BiCu2LaO2Se2 (space group P4mm), +1.5% biaxial strain in the (100) plane by rMS-RPBEl (remark: doubtful: the cell may not be fully relaxed) -> strain energy 3.126 meV per atom, average in-plane stress (tensile positive) 1.992 GPa
γ-Ta2Ba4O9 (space group P6_3/m), +2.4% uniaxial strain along [1-100] by DFT-PBEsol -> strain energy 2.727 meV per atom, axial stress under uniaxial loading (tensile positive) 2.189 GPa
Bi2Ge3O9 (space group P6_3/m), +1% biaxial strain in the (0001) plane by PET-OMat-S+D3(BJ) (machine-learned potential) -> strain energy 0.940 meV per atom, average in-plane stress (tensile positive) 0.976 GPa
InB3N4 (space group Cm), +1% biaxial strain in the (001) plane by DFT-PBEsol -> strain energy 2.604 meV per atom, average in-plane stress (tensile positive) 5.103 GPa
Zn4Cd3Se7 (space group R3m), -2% biaxial strain in the (0001) plane by MACE-MPA-0+D3(BJ) (machine-learned potential) -> strain energy 6.237 meV per atom, average in-plane stress (tensile positive) -2.030 GPa
CuSrO6I (space group P-31c), -1% biaxial strain in the (0001) plane by DFT-r2SCAN -> strain energy 2.210 meV per atom, average in-plane stress (tensile positive) -2.384 GPa
B2AsSb (space group R3m), +1.6% biaxial strain in the (0001) plane by PET-MAD-S 1.6 (machine-learned potential) -> strain energy 7.071 meV per atom, average in-plane stress (tensile positive) 4.409 GPa
Mg2PN3 (space group Cmc21), -1% biaxial strain in the (100) plane by TM -> strain energy 2.009 meV per atom, average in-plane stress (tensile positive) -2.780 GPa
TiSi3C4 (space group Pmm2), +1% biaxial strain in the (001) plane, other dimensions held by DFT-r2SCAN -> strain energy 3.246 meV per atom, average in-plane stress (tensile positive) 4.622 GPa
ordered MgS0.5Se0.25Te0.25 (space group P3m1), +2% biaxial strain in the (0001) plane, other dimensions held by DFT-PBEsol -> strain energy 6.753 meV per atom, average in-plane stress (tensile positive) 2.033 GPa
TiPd7 (space group I4/mmm), +2.4% biaxial strain in the (100) plane by EAM (force field) -> strain energy 4.867 meV per atom, average in-plane stress (tensile positive) 1.885 GPa
A-type La2O3, +1.6% biaxial strain in the (10-10) plane by DFT-r2SCAN -> strain energy 2.757 meV per atom, average in-plane stress (tensile positive) 1.764 GPa
γ-InSe (space group R3m), -2.4% uniaxial strain along [11-20] by DFT (LDA) -> strain energy 3.043 meV per atom, axial stress under uniaxial loading (tensile positive) -1.466 GPa
ordered In0.6Ga0.4P0.4Sb0.6 (space group C2), -1.6% biaxial strain in the (010) plane by DFT-PBEsol -> strain energy 3.716 meV per atom, average in-plane stress (tensile positive) -1.345 GPa
stannite SnHgCu2S4, -0.75% biaxial strain in the (001) plane by MACE-MPA-0 (machine-learned potential) -> strain energy 0.451 meV per atom, average in-plane stress (tensile positive) -0.442 GPa
C (space group Fd-3m), +1.5% biaxial strain in the (110) plane by GFN1-xTB (tight binding) -> strain energy 10.47 meV per atom, average in-plane stress (tensile positive) 19.59 GPa
Zn2Rh4TiGe (space group P4/mmm), +2% biaxial strain in the (001) plane by DFT-r2SCAN (remark: doubtful) -> strain energy 7.466 meV per atom
γ-TaNO, +1.2% biaxial strain in the (100) plane by r2SCAN+SOC -> strain energy 4.434 meV per atom, average in-plane stress (tensile positive) 4.403 GPa
PtPd2Yb (space group P4/mmm), -0.8% biaxial strain in the (001) plane by DFT-r2SCAN -> strain energy 1.356 meV per atom, average in-plane stress (tensile positive) -1.481 GPa
TiAlLaO5 (space group C2/c), +3% biaxial strain in the (001) plane, other dimensions held by PET-MAD-S 1.6 (machine-learned potential) -> strain energy 21.09 meV per atom, average in-plane stress (tensile positive) 8.374 GPa
wurtzite AlSb, +1.5% biaxial strain in the (0001) plane by PBEsol+D3 -> strain energy 4.541 meV per atom, average in-plane stress (tensile positive) 1.788 GPa
WTiZr2N4 (space group C2/m), -1% biaxial strain in the (100) plane by PET-OMat-S (machine-learned potential) -> strain energy 2.704 meV per atom, average in-plane stress (tensile positive) -3.950 GPa
chalcopyrite ZnGeAs2 (space group I-42d), +1.2% biaxial strain in the (001) plane by Hartree-Fock -> strain energy 2.499 meV per atom, average in-plane stress (tensile positive) 1.385 GPa
2H-SnS2, -0.8% uniaxial strain along [11-20] by vdW-DF2 -> strain energy 0.426 meV per atom, axial stress under uniaxial loading (tensile positive) -0.654 GPa